r2SCAN+SOC predicts that the (100) surface of Pt5Sn in Cmmm (10.0 Å film) has a specific surface energy of 1.7 J/m2.
r2SCAN+U gives HfVSi₂O₇ in C2 a 2p-projected electron count per O site in the occupied bands of 5.1 and a band center ε_2p − E_VBM of occupied O states of -5.51 eV.
r2SCAN+U gives HgNiOsO₆ in P312 a magnetic moment of 0.0 Bohr magnetons per atom.
r2SCAN+U predicts that CuCrO2 in P63/mmc has a me* of 1.20 m_0.
r²SCAN predicts that CoNi₉Pt₂ in P4/mmm has a magnitude of the spin contribution to the cobalt magnetic moment in the presence of SOC of 2.10 μ_B, a magnitude of the spin contribution to the nickel magnetic moment in the presence of SOC of 0.86 μ_B, a magnitude of the spin contribution to the platinum magnetic moment in the presence of SOC of 0.34 μ_B and a net μ_spin (SOC) of 9.81 μB per formula unit.
r²SCAN predicts that La₂Pd₅Ga₄ in Fmmm has a Vzz(La) of -6.12 ×10²¹ V/m², an EFG asymmetry parameter η at the La site of 0.75, a magnitude of e²qQ/h at the La site of 30.5 MHz, a frequency of the uppermost La NQR line of 6.13 MHz, a Vzz(Ga) of -8.58 ×10²¹ V/m² and an EFG asymmetry parameter η at the Ga site of 0.30.
r²SCAN gives LaNi₂ZnAl₄ in Immm an imaginary part of the dielectric constant due to interband transitions at 3 eV of 14 and an imaginary part of the dielectric constant due to interband transitions at 5 eV of 8.9.
PBEsol+SOC predicts that LaYPd₄Sn₂ in P-6m2 has a superconducting energy gap of 0.034 meV, a λL of 50 nm, a SC coherence length (ξ) of 2400 nm, a Sommerfeld constant γ including the electron-phonon factor (1 + λ) of 15 mJ/(K² mol of formula units), a density of states at the Fermi level for both spins of 0.55 per eV per atom and a plasma frequency ωp of 4.7 eV.
r²SCAN predicts that luzonite-type Ga₃AlAs₄ has an explicit (electron-phonon) part of the temperature derivative of the energy gap at 300 K of -0.29 meV/K, an explicit (electron-phonon) part of the zero-point shift of Eg of -43 meV and a fixed-lattice el-ph ΔEg(300 K) including ZPR of -104 meV.
HSE06 predicts that CaCoB₁₄ in Imma has a theoretical lowest direct bandgap of 1.69 eV.
LDA gives a neutral Ba-on-Pb antisite in BaPbCl4 in P4/mmm (24-atom cell, from the pure elements) (remark: doubtful: it includes the strain energy of another functional's geometry) an E_form of -4.7 eV.
r²SCAN predicts that BaMo₂TeO₉ in P2₁ (at a temperature of 300 K) has an upper cut-off frequency enclosing 50% of the integrated spectral thermal conductivity κ(ω) of 40 1/cm and an upper cut-off frequency enclosing 90% of the integrated spectral thermal conductivity κ(ω) of 283 1/cm.
r2SCAN+rVV10 and r2SCAN predicts that Ba₃BiP in Pnma has a strongest IR peak position of 181 1/cm, a maximum IR mode intensity of 458 km/mol, a total IR intensity of 1736 km/mol and a frequency of the highest polar LO mode of 244 1/cm.
HSE06 gives Ra₂YbAg₅S₆ in C2/m a theoretical lowest direct bandgap of 0.86 eV.
r²SCAN gives MnFeRhSi in F-43m an electronic density of states at the Fermi level N(EF) of 0.37 per eV per atom.
SevenNet-l3i5 (machine-learned potential) predicts that Fe₃Sn₂Pb in Amm2 has a highest Γ-point phonon frequency of the simulation cell of 227.2 1/cm and an alloy formation enthalpy from the P6/mmm parent compounds FeSn and FePb of -5.788 meV/atom.
r2SCAN+U gives V3Si2O8 in Pc a magnetic moment of 0.0 Bohr magnetons per atom.
SCAN+rVV10 predicts that Al₃NP₂ in P3m1 (under 20 GPa) has an average volume per atom of 15 A^3/atom.
r²SCAN predicts that CsSnF₃ in Pnma has a me* of 1.50 m_0.
BEEF-vdW gives Sn5CdSe6 in C2/m (remark: doubtful: it includes the strain energy of another functional's geometry) an enthalpy of formation of -0.4 eV per atom.
HSE06 predicts that Cl migration by the vacancy mechanism in Sc2O3 in Ia-3 (bixbyite, on O's site, paired with a vacancy of O, charge +3) has a three-dimensional migration energy of 2.05 eV and a peak energy of the highest guest-atom jump of 2.08 eV.
r²SCAN gives PtAg₄Au in C2/m a bare conduction-electron plasma energy Ep of 6.79 eV, a minimum unscreened plasma energy over polarizations of 6.17 eV, a Q_LSP (−ε′/ε″) at 633 nm of 0.79, a total solar absorptance of an opaque surface of 29 %, a visible transmittance T_vis at a film thickness of 10 nm of 35 % and a width of the hyperbolic region of 0.00 eV.
r²SCAN gives Mg₂PtGa in P6₃/mmc a Vzz(Mg) of -0.69 ×10²¹ V/m², an EFG asymmetry parameter η at the Mg site of 0.00, a magnitude of e²qQ/h at the Mg site of 3.30 MHz, a frequency of the uppermost Mg NQR line of 0.989 MHz, a Vzz(Ga) of 15.1 ×10²¹ V/m² and an EFG asymmetry parameter η at the Ga site of 0.00.
HSE06 gives YCrIrO₆ in P-31c a theoretical lowest direct bandgap of 1.59 eV.